First-principles data

When LiFeF4 (space group P2/c) is calculated with r²SCAN+U, the unit cell volume (Z = 2) is 142.4 Å³ and the volume per atom is 11.87 Å³.
When CdF₄Pb (space group No. 123) is calculated with DFT-r2SCAN, the cell volume V (Z = 1) is 90.31 Å³.
When BaPb₄Sr (space group No. 10) is calculated with DFT-r2SCAN, the unit cell volume (6 atoms) is 219.5 Å³.
When Ag₄CaP₂ (space group No. 65) is calculated with PET-MAD-S 1.6 (machine-learned potential), the cell volume is 258.9 Å³ and the number of formula units Z is 2.
When RuPtPdNi5 (space group P4/mmm) is calculated with DFT-PBEsol, the conventional cell volume is 95.26 Å³, the number of atoms in the cell is 8 and the volume per atom is 11.91 Å³.
When Na4Mg2SeS3 (space group Fmm2) is calculated with DFT-r2SCAN, the cell volume is 1013 Å³ and the number of formula units Z is 4.
When Ba4Si2Te7S (space group Pm) is calculated with DFT-r2SCAN, the conventional cell volume is 532.6 Å³ and the number of atoms in the cell is 14.
We ran DFT-r2SCAN on PdRe₃Ti₄ (space group No. 123) and found that its unit-cell volume is 120.3 Å³ and its number of atoms in the cell is 8.
When NaCl-type LaSe is calculated with PET-OMAD-S (machine-learned potential), the cell volume V is 218.2 Å³ and the number of atoms in the cell is 8.
We ran SOGGA on PbSn₈ (space group No. 139) and found that its unit-cell volume is 475.2 Å³, its number of atoms in the cell is 18 and its volume per atom is 26.40 Å³.
We ran PET-OMat-S (machine-learned potential) on Co₂IrNi₈ (space group No. 12) and found that its volume of the conventional unit cell (Z = 2) is 246.3 Å³.
When C₃Hf₂Hg₂Zr₂ (space group No. 164) is calculated with DFT-r2SCAN, the unit cell volume is 288.0 Å³ and the number of formula units Z is 2.
When AlGaSSe2 (space group Imm2) is calculated with SG4, the cell volume is 538.3 Å³ and the number of atoms in the cell is 20.
When Cl₄KTl (space group No. 88) is calculated with PET-OMAD-S (machine-learned potential), the cell volume (24 atoms) is 724.0 Å³.
We ran DFT-r2SCAN on N₄Zr₃ (space group No. 166) and found that its unit cell volume (hexagonal axes) is 259.1 Å³ and its number of atoms in the cell is 21.
When Al2InGaTeSeS2 (space group Pm) is calculated with DFT-r2SCAN, the volume of the unit cell is 220.9 Å³ and the number of atoms in the cell is 8.